Computed values

BaMgCuGe$_2$ (space group I$\bar{4}$m2); r2SCAN; reflectivity (450 nm) 44 %; reflectivity (550 nm) 45 %; reflectivity (633 nm) 44 %; reflectivity (650 nm) 44 %
Sr$_2$Pd$_5$Cu$_5$ (space group Pmmm); r2SCAN; reflectivity (450 nm) 58 %; reflectivity (550 nm) 59 %; reflectivity (633 nm) 59 %; reflectivity (650 nm) 60 %
Sr$_3$Al$_2$SnSi (space group Imm2); r2SCAN; reflectivity (450 nm) 44 %; reflectivity (550 nm) 45 %; reflectivity (633 nm) 41 %; reflectivity (650 nm) 41 %
FeCo$_5$In$_4$ (space group P4/mmm); r2SCAN; reflectivity (450 nm) 48 %; reflectivity (550 nm) 54 %; reflectivity (633 nm) 50 %; reflectivity (650 nm) 50 %
YNi3Ga2 (space group Cmmm); r2SCAN; reflectivity (450 nm) 44 %; reflectivity (550 nm) 54 %; reflectivity (633 nm) 59 %; reflectivity (650 nm) 60 %
Li$_2$Pt$_3$Sb$_2$ (space group R3m); r2SCAN; reflectivity (450 nm) 40 %; reflectivity (550 nm) 50 %; reflectivity (633 nm) 65 %; reflectivity (650 nm) 65 %
ScNiZn$_5$ (space group P4/mmm); r2SCAN; reflectivity (450 nm) 51 %; reflectivity (550 nm) 61 %; reflectivity (633 nm) 60 %; reflectivity (650 nm) 60 %
MgAg$_3$Al$_2$ (space group P6$_3$/mmc); r2SCAN; reflectivity (450 nm) 74 %; reflectivity (550 nm) 70 %; reflectivity (633 nm) 71 %; reflectivity (650 nm) 71 %
BaPdAgSn$_2$ (space group P4/nmm); r2SCAN; reflectivity (450 nm) 35 %; reflectivity (550 nm) 61 %; reflectivity (633 nm) 64 %; reflectivity (650 nm) 64 %
CeMgNi$_4$ (space group F$\bar{4}$3m); r2SCAN; reflectivity (450 nm) 52 %; reflectivity (550 nm) 63 %; reflectivity (633 nm) 61 %; reflectivity (650 nm) 61 %
TaCo$_3$Ga$_2$ (space group P$\bar{3}$m1); r2SCAN; reflectivity (450 nm) 48 %; reflectivity (550 nm) 48 %; reflectivity (633 nm) 50 %; reflectivity (650 nm) 50 %
V$_5$CrAl$_2$ (space group I4/mmm); r2SCAN; reflectivity (450 nm) 58 %; reflectivity (550 nm) 60 %; reflectivity (633 nm) 63 %; reflectivity (650 nm) 62 %
CaPd4Al3 (space group R-3m); r2SCAN; reflectivity (450 nm) 51 %; reflectivity (550 nm) 66 %; reflectivity (633 nm) 69 %; reflectivity (650 nm) 70 %
YTa$_3$C$_4$ (space group Cmmm); r2SCAN; reflectivity (450 nm) 38 %; reflectivity (550 nm) 31 %; reflectivity (633 nm) 31 %; reflectivity (650 nm) 32 %
ScNi$_4$P$_3$ (space group P4/mmm); r2SCAN; reflectivity (450 nm) 47 %; reflectivity (550 nm) 45 %; reflectivity (633 nm) 43 %; reflectivity (650 nm) 44 %
Ba$_2$Ge$_2$Bi (space group Cmmm); r²SCAN+rVV10; reflectivity (450 nm) 44 %; reflectivity (550 nm) 40 %; reflectivity (633 nm) 38 %; reflectivity (650 nm) 39 %
Zr3CSbN (space group P-3m1); r2SCAN; reflectivity (450 nm) 48 %; reflectivity (550 nm) 60 %; reflectivity (633 nm) 64 %; reflectivity (650 nm) 64 %
YSc2MgN (space group P4/mmm); r2SCAN; reflectivity (450 nm) 43 %; reflectivity (550 nm) 46 %; reflectivity (633 nm) 44 %; reflectivity (650 nm) 44 %
Ho$_3$Cu$_4$Si$_4$ (space group Immm); r2SCAN; reflectivity (450 nm) 47 %; reflectivity (550 nm) 45 %; reflectivity (633 nm) 50 %; reflectivity (650 nm) 50 %
SrCu$_2$Zn$_5$ (space group Immm); r2SCAN; reflectivity (450 nm) 73 %; reflectivity (550 nm) 80 %; reflectivity (633 nm) 81 %; reflectivity (650 nm) 82 %
Mg$_7$Ag$_2$Ga (space group P3m1); r2SCAN; reflectivity (450 nm) 78 %; reflectivity (550 nm) 73 %; reflectivity (633 nm) 71 %; reflectivity (650 nm) 70 %
RhZn (space group C2/m); r2SCAN; reflectivity (450 nm) 61 %; reflectivity (550 nm) 65 %; reflectivity (633 nm) 64 %; reflectivity (650 nm) 63 %
Sr2MgIrGa2 (space group Ibam); r2SCAN; reflectivity (450 nm) 47 %; reflectivity (550 nm) 52 %; reflectivity (633 nm) 52 %; reflectivity (650 nm) 50 %
HfIn (space group P2/m); r2SCAN; reflectivity (450 nm) 51 %; reflectivity (550 nm) 50 %; reflectivity (633 nm) 52 %; reflectivity (650 nm) 52 %